Fe₂CoPd₉ [P4/mmm, no. 123], applied [001]–[100] shear of +6.75%
functional: r²SCAN
magnetic moment: 1.00 μB per atom

Ni₂PtPd [P4/mmm, no. 123]
functional: EAM (force field)
lowest zone-center optical phonon frequency (negative if imaginary): 119.7 cm^-1

Mg₂V₂O₇ [P1̄, no. 2]
functional: HSE06
calculated band gap: 4.31 eV

diamond (C), complex of a vacancy and a substitutional magnesium atom (V_C–Mg_C)
functional: HSE06
E_bind (p-type limit, EF = Ev, > 0 is attractive): 6.90 eV
E_bind (EF = Ev + Eg/2, > 0 is attractive): 8.24 eV
E_bind (neutral pair from neutral constituents, > 0 is attractive): 8.89 eV

RhSbS [Pmn2₁, no. 31]
functional: r²SCAN
bandgap (r2SCAN, SOC not included): 0.08 eV

Na₂LiLaI₆ [R3, no. 146]
functional: r2SCAN+rVV10
average Bader volume of Na: 10.1 Å3
average Bader volume of Li: 4.4 Å3
average Bader volume of La: 23.0 Å3
average Bader volume of I: 54.3 Å3

C14 ZrFe₂
functional: r2SCAN+DMFT at 600 K with a fixed double counting
magnetic-ion PDOS normalized to the total DOS at the poorer DMFT gap edge (0 when the gap is absent or determined by a wide band): 0.00 %
DMFT lasting moment m averaged over the Fe sites: 0.79 μ_B

V₂Pt₉Ag [P4/mmm, no. 123]
functional: r²SCAN
PDOS(EF) of vanadium 3d orbitals per eV per atom of V: 1.18
PDOS(EF) of platinum 5d orbitals per eV per atom of Pt: 0.84
PDOS(EF) of silver 4d orbitals per eV per atom of Ag: 0.18

NaSbBr₄ [C2, no. 5]
functional: r2SCAN+rVV10
electron effective mass: 0.83 m0

Zr2AgSn [P4/mmm]
functional: r²SCAN
bulk modulus B: 109 GPa

Sr4ZrTi3O12 [I4mm]
functional: HSE06
volume per atom: 12.5 Å3/atom

Sr₂CaPbTe₄ [P2/m, no. 10], +1.5% uniaxial strain parallel to [001]
functional: HSE06
volume per atom: 35.9 Å3/atom

Sr₃Bi₂(112̄0) surface [P3̄m1, no. 164], d_slab = 11.2 Å
functional: r2SCAN+SOC
surface ionization energy: 3.22 eV

TiNiIr2 [P4/mmm], (212) surface, no spin
functional: r²SCAN
WF: 4.67 eV

Al₃GaS₃Se₃ [R3, no. 146]
functional: PBEsol
volume per atom: 18.9 Å3/atom

CePt₂In [P6₃/mmc, no. 194]
functional: r²SCAN
volume per atom: 21.2 Å3/atom

CaLa₃Mn₄O₁₀ [Pc, no. 7]
functional: r2SCAN+U shifted to the HSE06 gap
calculated excess of the optical onset over the energy gap: 0.20 eV
direct absorption onset at α = 10 μm⁻¹: 2.01 eV
theoretical maximum power conversion efficiency of a 0.5 μm thick solar cell from direct absorption: 19.7 %

La₂Ag₃InGa₄ [P4̄m2, no. 115]
functional: r²SCAN
spectral extent of optical hyperbolicity: 0.00 eV
interband ε2 averaged over 800–2500 nm: 29

HfSc₃Ta₄Ga₄ [I4mm, no. 107]
functional: PBEsol
remark: without LO-TO splitting
maximum zone-center phonon frequency (no LO-TO splitting): 234 cm^-1

Ag₂AsSe₅ [P1, no. 1]
functional: r2SCAN+rVV10
average partial charge on silver by Bader partitioning: 0.36 e
average partial charge on arsenic by Bader partitioning: 0.48 e
average partial charge on selenium by Bader partitioning: -0.24 e

FeRhPtZn [F4̄3m, no. 216]
functional: r2SCAN + spin-orbit coupling
μ_orb of Fe (spins ∥ a): 0.042 μ_B
μ_orb of Rh (spins ∥ a): 0.017 μ_B
μ_orb of Pt (spins ∥ a): 0.073 μ_B

Y3Co7B2 [R-3m]
functional: r²SCAN
nearest-neighbour bond length d(Co–B): 2.04 Å
nearest-neighbour Co–Co distance: 2.50 Å
nearest-neighbour bond length d(Y–Co): 2.93 Å

CoRh3O6 [R-3m]
functional: r2SCAN+U
enthalpy of formation: -0.87 eV/atom

CrV₃O₉(100) surface [C2/c, no. 15], a half-occupied layer of Cr termination above O, from the bulk band edges
functional: r2SCAN+U
surface ionization energy: 7.00 eV

TaNbAsP [Pmm2]
functional: r²SCAN
lowest zone-center optical phonon frequency (negative if imaginary): 72.47 cm^-1

Y3In2Al [P4/mmm]
functional: r²SCAN
bulk modulus B: 64 GPa

δ-TaON
functional: r²SCAN
elastic stiffness constant C11: 479 GPa
elastic stiffness constant C12: 130 GPa
elastic stiffness constant C13: 164 GPa
elastic stiffness constant C33: 231 GPa
elastic stiffness constant C44: 49.1 GPa
elastic stiffness constant C66: 67.8 GPa

Mg₃Rh₄As [I4/mmm, no. 139]
functional: r²SCAN
average Bader volume of Mg: 5.0 Å3
average Bader volume of Rh: 21.0 Å3
average Bader volume of As: 15.1 Å3

NaSH [P2₁/m, no. 11]
functional: r²SCAN
nearest-neighbour bond length d(H–S): 1.35 Å
nearest-neighbour bond length d(Na–S): 2.87 Å

Zn₂AuGaTe₄(102) surface [I4̄2m, no. 121]
functional: r²SCAN
surface energy σ: 0.27 J/m2

Sc₅RuAl₄ [P4/mmm, no. 123]
functional: r²SCAN
elastic stiffness constant C11: 143 GPa
elastic stiffness constant C12: 69.2 GPa
elastic stiffness constant C13: 79.8 GPa
elastic stiffness constant C33: 98.8 GPa
elastic stiffness constant C44: 90.7 GPa
elastic stiffness constant C66: 93.0 GPa

CaLaInAl [F4̄3m, no. 216]
functional: r²SCAN
electronic DOS at the Fermi energy: 0.60 per eV per atom